DFT results

W2Mo2S5Te3 (P3m1) by PET-OMat-S+D3(BJ) (machine-learned potential) => volume of the unit cell 236.4 Å³, number of formula units Z 1
ZrPtSi (Pnma) by r2SCAN+D4 => volume of the unit cell 194.9 Å³, number of atoms in the cell 12